First-principles data

amorphous InGaZnO4, Ta on Ga's site
functional: hybrid DFT (HSE06)
remark: this method missed its lab check; a learned potential made the glass; only 2 of 6 sites gave a value
standard deviation over sites of the vertical charge transition level above the VBM, charge 0 to +1: 0.01 eV

Ga4V2O9 (P-3c1)
functional: r2SCAN+U
hull distance: 41 meV atom⁻¹
volumetric mass density: 5.89 g/cm3

Mg2AgAlTe4 (I-42m), (100) in-plane biaxial strain of -1%
functional: r2SCAN+rVV10
volume: 32 A^3/atom

PtS2 monolayer on a PtTe2 electrode
functional: r2SCAN+rVV10
unrelaxed work of adhesion: 0.270 J/m^2
out-of-plane spacing between the 2D layer and the electrode: 3.352 Å
contact work function: 4.386 eV
ΔE_vac on adding the sheet: 0.442 eV

Y2HfO5 (Cmcm), (001) in-plane biaxial strain of -1.2%
functional: DFT (r2SCAN)
d_max from Hf to its first coordination shell: 2.163 Å
strain along the (001) plane normal: 0.873 %

Ca2Pt6P (C2/m)
functional: DFT (r2SCAN)
partial DOS of Ca 3d states at E_F per eV and Ca atom: 0.14
partial DOS of Pt 5d states at E_F per eV and Pt atom: 0.34
partial DOS of P 3p states at E_F per eV and P atom: 0.30

La4Sb2PSe (P2/m)
functional: r2SCAN+rVV10
C46: 19.9 GPa

Rb2GdIrO6 (Fm-3m)
functional: DFT (r2SCAN)
Ir 5d electron count per atom (filled states): 5.9
occupied Ir 5d band center relative to the Fermi level: -5.73 eV
O 2p electron count per atom (filled states): 4.9
occupied O 2p band center relative to the Fermi level: -2.66 eV

Sc2Ti2Sn2O (I4/mmm), neutral V_{O}, 35 atoms per supercell, pure elements as reference
functional: hybrid DFT (HSE06)
remark: doubtful: it includes the strain energy of another functional's geometry
energy of formation: 5.0 eV

KH3As4O12 (P1)
functional: DFT (r2SCAN)
K 3p electron count per atom (filled states): 6.0
DOS-weighted average of E − E_VBM over occupied K 3p states: -10.19 eV
H 1s electron count per atom (filled states): 0.3
DOS-weighted average of E − E_VBM over occupied H 1s states: -6.10 eV
As 4s electron count per atom (filled states): 0.6
DOS-weighted average of E − E_VBM over occupied As 4s states: -9.38 eV

TlRe3Se4Cl2 (P-1)
functional: r2SCAN+rVV10
volume: 24 A^3/atom

C2/m Pt3Si (10-1)/I-42d CuGaSe2 (110) interface
functional: r2SCAN+rVV10
smallest cross-interface atomic separation: 2.30 Å
interface dipole (ID): 0.34 eV

Li3Sr2TaN4 (Pnnm)
functional: DFT (r2SCAN)
shortest Ta–N bond length: 1.95 Å
shortest Li–N bond length: 2.05 Å
shortest Sr–N bond length: 2.60 Å

Sc5Ru4Hg (P4/mmm)
functional: DFT (r2SCAN)
interband ε_2 at 0.5 eV: 74
interband ε_2 at 0.75 eV: 21
interband ε_2 at 1 eV: 11
interband ε_2 at 1.25 eV: 8.0
interband ε_2 at 1.5 eV: 9.0
interband ε_2 at 2 eV: 12

Sc3Rh2Si4 (C2/m)
functional: DFT (r2SCAN)
average Sc Bader charge: 1.57 e
average Rh Bader charge: -1.38 e
average Si Bader charge: -0.49 e

Fm-3m Pt (111)/4H SiC (11-20) interface
functional: r2SCAN+rVV10
remark: this method failed a lab check: work of separation
ideal work of separation: 4.24 J/m^2

Cs3AcTa2O8 (P-3m1)
functional: DFT (r2SCAN)
in-plane (ab) hole effective mass: 14 mₑ
effective mass of holes in the c direction: 4.7 mₑ

InGa7O12 (P-1), Ga_{i}
functional: DD-RSH-CAM
transition level (3+/+) above E_v: 4.94 eV
transition level (3+/+) below E_c: 0.47 eV

CdZnTe2 (P1), Al_{Zn} (site 1 of 3), 1 in every 6 substituted
functional: hybrid DFT (HSE06)
remark: doubtful: it includes the strain energy of another functional's geometry
substitution energy: 1.4 eV

Ca2RhIrO6 (C2/m)
functional: hybrid DFT (HSE06)
calculated E_g (one spin channel): 3.62 eV

a-Ba0.6Al0.4O1.2/Si interface
functional: r2SCAN with hybrid band edges
remark: a learned potential made the glass; this method failed its lab check
conduction-band offset (insulator minus the semiconductor): 1.427 eV
valence-band offset (semiconductor minus the insulator): 2.814 eV

CaMg2As2 (P-3m1), H_{i}, growth conditions most conducive to defect formation
functional: r2SCAN with HSE06 band edges
formation energy at the VBM for charge state +1: 1.08 eV
formation energy at the VBM for charge state 0: 2.22 eV
formation energy at the VBM for charge state -1: 2.93 eV

PbGeO4 (I41/a), (0 0 1) slab
functional: DFT (r2SCAN)
surface IP: 8.2 eV

C11H10O3 (P21), N_{O}, 2a site (0.21, 1.0, 0.91), in equilibrium with the host's decomposition products
functional: r2SCAN+rVV10 with HSE06 band edges
defect formation enthalpy with the Fermi energy at midgap: 2.03 eV